Calculated properties

We ran r2SCAN meta-GGA on Sr2CaGa6 [P6/mmm] and found that its formation energy is -0.59 eV per atom.
When Ce2SeF4 [R-3m] is calculated with r2SCAN meta-GGA (remark: the magnetic order is undecided), the magnetic moment is 0.00 μB per atom.
When gamma-tin difluoride [P41212] is calculated with r²SCAN+rVV10, the density is 4.99 g/cm³, the energy above competing phases is 9 meV/atom and the cohesive energy is 4.18 eV/atom. When SnF2 (C2/c) is measured, the cohesive energy is 3.81 eV per atom (heats of formation). When SnF2 (monoclinic, C2/c) is measured, the density is 4.85 g/cm³.
We ran r²SCAN+rVV10 on PaOF3 [Pnma] and found that its density is 6.25 g/cm³ and its cohesive energy is 6.41 eV/atom.